First-principles data

With PET-OMat-S+D3(BJ) (machine-learned potential), we obtain for a 2D sheet of SnHf2S5Se (space group Cm, no. 8) (2 layers) a cleaving energy of 0.37 J m-2. Calculations on a sheet of HfTaTi2Se8 (space group Cm) (2 layers) with r²SCAN+D3(BJ) yield a cleaving energy of 0.43 J m-2. Calculations on a 2D sheet of SnSe5 (space group C2/m, no. 12) (4 layers) with r²SCAN+D3(BJ) yield a cleaving energy of 0.37 J m-2. Calculations on a 2D sheet of ZrHfSSe3 (space group Cm, no. 8) (1 layer) with r²SCAN+D3(BJ) yield a cleaving energy of 0.34 J m-2. With SevenNet-0+D3(BJ) (machine-learned potential), we obtain for a 2D sheet of ZrS2Br2 (space group C2/m, no. 12) (2 layers) a cleaving energy of 0.27 J m-2. Calculations on a 2D sheet of SnNi5Se2 (space group I4/mmm, no. 139) (2 layers) with LDA yield a cleaving energy of 0.34 J m-2. Calculations on a 2D sheet of NbHf4S10 (space group C2/m, no. 12) (1 layer) with rVV10 yield a cleaving energy of 0.39 J m-2. With r²SCAN+rVV10, we obtain for a 2D sheet of Ga2Mg2S2Se3 (space group P-3m1, no. 164) (2 layers) a cleaving energy of 0.26 J m-2.